Computed values

- Ag2MgSiSe3S in Cm: r2SCAN with HSE06 band edges p type limit above valence band 0.14 eV, n type limit below conduction band 0.87 eV
- MgSO4 in Cmcm: r2SCAN with HSE06 band edges (remark: only lower bounds) p type limit above valence band 0.93 eV, n type limit below conduction band 2.80 eV